DFT results

r²SCAN+D4 predicts that NaCl-type BaTe has a formation energy of -2.12 eV/atom. When BaTe (Fm-3m) is measured, the formation enthalpy is -269.6 kJ/mol.

rev-vdW-DF2 gives GeSe₂ [P4₁2₁2, no. 92] an elastic constant C33 of 26.07 GPa, an elastic constant C44 of 23.88 GPa, a Poisson's ratio (Hill average) of 0.246, a longitudinal speed of sound in a polycrystal of 2.912 km/s, a transverse speed of sound in a polycrystal of 1.690 km/s and an elastic Debye temperature of 186.8 K.

r²SCAN+rVV10 shifted to the HSE06 gap predicts that ordered PtTe₀.₅Se₁.₅ [C2/m, no. 12] has a refractive index at long wavelengths of 4.02, an electronic permittivity of 16.2, a refractive index at 589 nm of 4.43, a birefringence at long wavelengths of 0.562, a birefringence at 589 nm of 1.815 and an onset of direct absorption at 1 per μm of 1.14 eV.

r2SCAN meta-GGA gives Ra₃Al₃N₅ [C2/c, no. 15] a shear modulus of 28 GPa and a Young's modulus of 76 GPa.

r²SCAN+rVV10 gives AgMnSnTe₃ [P2₁/m, no. 11] a states at the Fermi level of 0.25 per eV per atom.

HSE06 hybrid DFT predicts that S replacing C in 4H-SiC has a transition level above valence band (+2/+1) of 2.57 eV, a transition level below conduction band (+2/+1) of 0.57 eV, a transition level above valence band (+1/0) of 2.77 eV and a transition level below conduction band (+1/0) of 0.37 eV. When SiC (4H, P63mc) is measured, the defect level below the conduction band is 275 meV (for S, donor, shallower level, assigned to hexagonal site, Hall effect) and the defect level below the conduction band is 275 meV (for S, donor, hexagonal site (assignment uncertain), Hall effect).

MACE-MPA-0 (machine-learned potential) predicts that InGaS₃ [P6₁, no. 169] has a formation energy of -0.64 eV/atom.

r2SCAN meta-GGA predicts that CaTi₂Rh₃ [P4/mmm, no. 123] has a density of 7.43 g/cm³, an energy above competing phases of -18 meV/atom, a cohesive energy of 5.36 eV/atom and a states at Fermi level of 0.63 per eV per atom.